With SCAN+rVV10, we obtain for Sc3Ag3Te2Se4 (C2/m) a volume of the unit cell (Z = 2) of 550.7 Å³ and a volume per atom of 22.95 Å³.
Calculations on tetragonal ZrV2N (#129) with r²SCAN yield a unit cell volume (8 atoms) of 104.2 Å³.
Calculations on rhombohedral CrF3 (#167) with PBE+D3 (remark: D3 may have made this false) yield a unit-cell volume (hexagonal axes) of 284.2 Å³ and a number of formula units Z of 6.
Calculations on monoclinic Ni4PdCu3 (#13) with r²SCAN yield a cell volume (16 atoms) of 183.7 Å³ and a volume per atom of 11.48 Å³.